Simulation summary

With LDA, we obtain for Rh2NiAg3 [C2/m] (remark: another spin order may be lower) a total spin moment per formula unit of 0.74 μB.
With r2SCAN+rVV10, we obtain for Y₃GaTe₂ [C2/m] a total spin moment per formula unit of 0.00 μB.
With r2SCAN+U, we obtain for spinel Ni₂CoO₄ [Fd-3m] a total spin moment per formula unit of 1.00 μB.
Calculations on Li₂PtH₆ [Fm-3m] with r²SCAN yield a total spin moment per formula unit of 0.00 μB.